We ran r2SCAN on CeNi2As2 (space group I4/mmm) and found that its volume of the conventional unit cell is 167.2 Å³ and its number of atoms in the cell is 10.
We ran PBEsol on Pb₃SeTe₂ (space group C2/m) and found that its cell volume V is 758.3 Å³, its number of formula units Z is 4 and its volume per atom is 31.60 Å³.
We ran PBE on UPt₃B₂ (space group P6/mmm) and found that its unit cell volume is 86.64 Å³ and its number of formula units Z is 1.
When Co5Ga4Al (space group P4/mmm) is calculated with r2SCAN+rVV10, the volume of the conventional unit cell (10 atoms) is 113.5 Å³.
When Be2F3I (space group Cm) is calculated with PET-MAD-S 1.6+D3(BJ) (machine-learned potential), the conventional cell volume (12 atoms) is 226.2 Å³ and the volume per atom is 18.85 Å³.
When NiCuAl6 (space group P-6m2) is calculated with PBE, the cell volume (8 atoms) is 122.4 Å³ and the volume per atom is 15.30 Å³.
When K3ReS4 (space group Cmc21) is calculated with r2SCAN+rVV10, the unit cell volume is 883.2 Å³ and the number of formula units Z is 4.
We ran r2SCAN on BAsO₃ (space group R3) and found that its volume of the unit cell (hexagonal axes) is 1257 Å³ and its number of atoms in the cell is 45.